Calculations on Na3Ag2Sn4 (C2/m) with r2SCAN meta-GGA yield a real part of the relative permittivity at 633 nm of 17 and an imaginary part of the dielectric function at 633 nm of 23. With HSE06 hybrid DFT, we obtain for orthorhombic Ga5As3S3 (No. 25) a calculated band-gap energy of 1.71 eV. With r2SCAN+rVV10, we obtain for monoclinic GeAs2Se5 (No. 3) a mass density of 4.54 g/cm^3, an energy relative to competing phases of 57 meV atom⁻¹ and a cohesive energy per atom of 3.10 eV per atom. Calculations on cubic MoV4Ti (No. 216) with r2SCAN meta-GGA yield a number of electrons in occupied 3d states per Ti atom of 2.8, a titanium 3d band centre (filled states only, Fermi level at zero) of -1.00 eV, a number of electrons in occupied 3d states per V atom of 4.0, a vanadium 3d band centre (filled states only, Fermi level at zero) of -1.19 eV, a number of electrons in occupied 4d states per Mo atom of 5.4 and a molybdenum 4d band centre (filled states only, Fermi level at zero) of -1.50 eV. With r2SCAN+rVV10 with HSE06 band edges, we obtain for a hydrogen interstitial in cubic ordered Mg0.25Hg0.75Te (No. 215) (optimal growth conditions for forming the defect) a ΔE_f(q = +1) with the Fermi energy at the VBM of 1.09 eV, a ΔE_f(q = 0) with the Fermi energy at the VBM of 1.85 eV and a ΔE_f(q = -1) with the Fermi energy at the VBM of 2.96 eV. With r2SCAN meta-GGA, we obtain for monoclinic Y5P4Se (No. 12) a V_zz(Se) of -1.19 ×10²¹ V/m² and a quadrupole asymmetry parameter for selenium of 0.36. With r2SCAN+rVV10, we obtain for a (010)-oriented surface of monoclinic InCuTeS (No. 9) (top layer Cu, then S) a surface energy of 0.54 J/m2. With r2SCAN meta-GGA, we obtain for Ca2MgAsP (Cmc21) (at 300 K) a 50% quantile of the κ_L-weighted phonon frequency distribution of 58 1/cm and a 90% quantile of the κ_L-weighted phonon frequency distribution of 147 1/cm. With r2SCAN+SOC, we obtain for tetragonal Bi4KF13 (No. 82) a SOC-induced valence-band spin splitting of 3 meV and a SOC-induced conduction-band spin splitting of 22 meV. Calculations on rhombohedral SnPbTe2 (No. 160) (+2.4% uniaxial deformation along [1-100], cell otherwise fixed) with HSE06 hybrid DFT yield a calculated lowest direct bandgap of 1.434 eV, a strain energy of 3.148 meV atom⁻¹ and a stress along the uniaxial loading direction (positive for tension) of 1.179 GPa. With DFT-LDA, we obtain for HfTaGa (P4/nmm) a D(E) averaged from about 0.2 eV below to about 0.2 eV above E_F of 0.724 states/eV per atom. Calculations on a (011)-oriented surface of orthorhombic Al6Fe6Ti (No. 71) (top layer a half layer of Fe, then 2 Al) with r2SCAN meta-GGA yield a work function of 4.14 eV. With r2SCAN meta-GGA, we obtain for triclinic ZnPbBP2O9 (No. 2) a V_zz(B) of 0.39 ×10²¹ V/m², a quadrupole asymmetry parameter for boron of 0.68, an absolute value of the nuclear quadrupole coupling constant of boron of 0.386 MHz and a highest-frequency B NQR line of 0.208 MHz. With MEAM (force field), we obtain for Fe2Co (I4/mmm) a bulk modulus B of 201 GPa. With HSE06 hybrid DFT, we obtain for monoclinic V3Sr2O9 (No. 9) a calculated band-gap energy of 3.09 eV. With r2SCAN+D3(BJ)-ATM, we obtain for tetragonal TaRb2FrO4 (No. 121) (-1% isotropic strain within the (001) plane) a lowest q = 0 optical phonon frequency ν_opt (minus sign if imaginary) of -28.82 1/cm, a mean electronic dielectric constant ε_∞ of 2.747, a n_avg (long-wavelength limit, mean over directions) of 1.657 and a n_e − n_o of -0.008. With r2SCAN meta-GGA, we obtain for rhombohedral Y2SbSe (No. 166) an area-weighted mean surface energy from the Wulff construction of 0.558 J/m2, an area fraction of the dominant facet family in the Wulff shape of 99 %, a flatness of the equilibrium crystal shape of 1, an elongation of the equilibrium crystal habit of 1, a degree of sphericity of the equilibrium crystal habit of 0.81 and a nanoparticle formation energy (size 5 nm) of -1.571 eV per atom. With r2SCAN+rVV10, we obtain for monoclinic AlInTl2Se4 (No. 5) a number of electrons in occupied 3p states per Al atom of 1.7, a number of electrons in occupied 4p states per Se atom of 4.6 and an occupied Se 4p band centre relative to the VBM of -2.21 eV. Calculations on trigonal CdCa2P2 (No. 156) with SCAN yield a formation energy from the elements of -1.03 eV per atom. Calculations on wurtzite GaP (No. 186) with r2SCAN meta-GGA yield an ε(0) of 11.1. In the lab, GaP (zincblende, F-43m) shows a static permittivity of 11.1 (300 K). Calculations on trigonal HfN2O6F2 (No. 164) with RS-DDH yield a calculated lowest direct bandgap of 6.592 eV. Calculations on triclinic La2Pb4O7 (No. 2) with r2SCAN+rVV10 yield a formation energy from the elements of -2.24 eV per atom. With r2SCAN with HSE06 band edges, we obtain for a calcium antisite on the aluminum site in tetragonal Al2Ca3O6 (No. 139) (remark: further charges may be stable) a no. of unpaired electrons for defect charge 0 of 1 and a no. of unpaired electrons for defect charge -1 of 0.00. With r2SCAN+rVV10, we obtain for monoclinic InScMnSe3 (No. 11) a ΔE_hull of 71 meV atom⁻¹, a cohesive energy per atom of 4.24 eV per atom and a mass density of 4.92 g/cm^3.